Calculated properties

At the r²SCAN level, TiNb₂Pt (P4₂/mmc, No. 131) shows an elastic tensor component C11 of 394 GPa, an elastic tensor component C12 of 121 GPa, an elastic tensor component C13 of 106 GPa, an elastic tensor component C33 of 376 GPa, an elastic tensor component C44 of 77.0 GPa and an elastic tensor component C66 of 83.0 GPa.

At the revM11 level, Al2CO (P-4m2) shows a calculated E_g^dir of 7.651 eV.

At the r²SCAN level, Y₂ScInN₄ (Pmmm, No. 47) (under 2.5 GPa) shows a lattice constant a of 3.361 Å, a unit-cell parameter b of 4.718 Å, a c of 6.699 Å, a crystallographic density D_x of 6.152 g/cm³, a mean nearest-neighbour (NN) spacing of 2.341 Å and a minimum first-shell distance around In of 2.359 Å.

According to r²SCAN, YSc₄S₅ (Immm, No. 71) has a shear modulus G of 56.8 GPa, a modulus of elasticity in tension of 144 GPa, a negative ratio of transverse to axial strain of 0.27, a crystallographic density D_x of 3.87 g/cm³, an inverse volume compressibility of 104 GPa and a universal elastic anisotropy index of 1.7.

At the r²SCAN level, Cu₄AuSn (F-43m, No. 216) shows a N(E_F) with SOC of 0.37 per eV per atom.

At the r²SCAN level, CaZrN2 (R-3m) shows an ε_∞ of 8.59, an ε_ion of 69.2, a refractive index of 2.93, an optical birefringence of 0.311, a sub-bandgap reflectance of 0.241 and a high-frequency polarizability α_∞ of 9.09 Å³ per formula unit.

According to r2SCAN+rVV10, a film of cubic TiN(100) on cubic LaN(100) has a shortest distance across the interface of 1.89 Å and an interface dipole potential step ΔV of 0.610 eV.

According to r2SCAN+U+rVV10 and HSE06, Mn₂PdO₆ (C2/m, No. 12) has a highest polar LO phonon frequency of 700 1/cm.

According to r2SCAN+rVV10, LiTmIn2Cl6 (P21/c) has a cell volume per atom of 26 Å³/atom.

At the HSE level, ReRu₃ (P6₃/mmc, No. 194) shows a cell volume per atom of 14 Å³/atom.

At the r²SCAN level, Sc₂S₃ (C2/c, No. 15) shows a DOS effective mass m_d* of the conduction band of 0.63 mₑ, a conduction-band effective DOS at 300 K of 1.3e+19 per cm³, an energy distance from the lowest conduction band to the next of 0.98 eV, a hole mass of 0.58 mₑ, a valence-band density-of-states effective mass of 0.64 mₑ and a VB effective density of states at 300 K of 1.3e+19 per cm³.

According to r2SCAN+rVV10, CsCrUS₄ (P-1, No. 2) has an absolute local spin moment on Cr including SOC of 2.54 μB, an absolute local spin moment on U including SOC of 1.87 μB and a net spin moment with SOC of 4.90 μB per formula unit.

At the r²SCAN level, Y2BiWO8 (Cmmm) shows an electric field gradient V_zz at Y of -4.86 ×10²¹ V/m², an EFG asymmetry (Y) of 0.35, an electric field gradient V_zz at Bi of -46.7 ×10²¹ V/m², an EFG asymmetry (Bi) of 0.39, a size of the Bi NMR quadrupolar coupling C_Q of 477 MHz and a highest-frequency Bi NQR line of 78.5 MHz.

According to r2SCAN+rVV10 with HSE06 band edges, Zr on Tb's site in Tb2SiCl2 (P-3m1) (in the growth that favours it most) has an E_form at the VBM (q = +1) of 0.92 eV and an E_form at the VBM (q = 0) of 1.10 eV.

According to r2SCAN+rVV10, ScInTe₃ (Cmc2₁, No. 36) (T = 600 K) has a lattice thermal conductivity κ_L of 1.2 W m⁻¹ K⁻¹, an isotope-pure lattice thermal conductivity (LTC) of 1.2 W m⁻¹ K⁻¹, a lattice thermal conductivity at a grain size of 100 nm of 0.89 W m⁻¹ K⁻¹, a lattice thermal diffusivity of 0.97 mm²/s, a ρc_v of 1.24 MJ/(m³ K) and a mode-heat-capacity-weighted average anharmonic linewidth as a percentage of frequency of 4.1.

At the r2SCAN+rVV10 level, a film of orthorhombic FeSe₂(101) on orthorhombic BaZnOS(010) shows a work of separation of 0.40 J m-2, a shortest distance across the interface of 2.61 Å and an interface dipole potential step ΔV of 0.32 eV.

At the r2SCAN+rVV10 level, a film of rhombohedral CaPtF₆(11-20) on tetragonal SnO₂(101) shows a work of separation of 0.923 J m-2, a shortest distance across the interface of 2.16 Å and an interface dipole potential step ΔV of -0.592 eV.

According to r2SCAN with spin–orbit coupling, electrons in C₃H₄LiN₇O (P-1, No. 2) has a thermoelectric power (TEP) at 900 K with doping of 1e+18 per cubic centimetre of -698 μV K⁻¹, a thermoelectric power (TEP) at 900 K with doping of 1e+19 per cubic centimetre of -500 μV K⁻¹, a thermoelectric power (TEP) at 900 K with doping of 1e+20 per cubic centimetre of -302 μV K⁻¹ and a thermoelectric power (TEP) at 900 K with doping of 1e+21 per cubic centimetre of -113 μV K⁻¹.

At the r²SCAN level, Sc₂Co₃Zn (P6₃/mmc, No. 194) shows a CIE L* of 81, a CIELAB a* of 3, a CIELAB b* (+ yellow, − blue) of 0.00 and a chroma (C*_ab) of 3.

At the r²SCAN level, Sc₃Ru₃SiAs₂ (P-62m, No. 189) shows a size of the Ru NMR quadrupolar coupling C_Q of 21.9 MHz, a highest-frequency Ru NQR line of 6.44 MHz, an electric field gradient V_zz at Si of -1.55 ×10²¹ V/m², an EFG asymmetry (Si) of 0.00, an electric field gradient V_zz at As of -9.30 ×10²¹ V/m² and an EFG asymmetry (As) of 0.00.

At the HSE06 with spin–orbit coupling level, FeSi₄P₄ (P1, No. 1) shows an undoped electrical conductivity over relaxation time at 900 K of 0.00015 ×10¹⁸ per Ω m s.

At the r²SCAN level, La₂RuAgC (P4/mmm, No. 123) shows a Drude plasma frequency of 4.29 eV, a Fermi velocity v_F (rms) of 5.77 ×10⁵ m/s, a ρ·λ of 15.9 ×10⁻¹⁶ Ω m², an ω_p,min of 3.67 eV, an ω_p,max of 5.33 eV and a best-axis ρλ of 11.1 ×10⁻¹⁶ Ω m².

At the WC level, EuRh₂ (Fd-3m, No. 227) (-2.4% isotropic strain within the (001) plane) shows a net magnetic moment μ of 2.1 μ_B/atom.

According to r²SCAN, InMoO₄F (C2/m, No. 12) has a calculated band-gap energy of 4.4 eV.